Simulation summary

We ran LDA on NaLi3S2 (Pn-3m) and found that its ΔE<sub>mix</sub> vs. Fm-3m Li<sub>2</sub>S and Fm-3m Na<sub>2</sub>S is 63.51 meV/atom.